- L12 CrNi$_3$ (space group Pm$\bar{3}$m): DFT (r2SCAN) unit cell volume 44.01 Å³, number of formula units Z 1
- ordered Si$_{0.5}$Ge$_{0.5}$ (space group Cm): DFT-PBE unit cell volume 265.1 Å³, number of atoms in the cell 12, volume per atom 22.09 Å³
- Sr$_2$Pd$_3$CuBi$_4$ (space group P$\bar{4}$m2): HISS unit cell volume (Z = 1) 251.8 Å³
- ZrSnO$_4$ (space group I4$_1$md): DFT (r2SCAN) unit cell volume (Z = 4) 300.4 Å³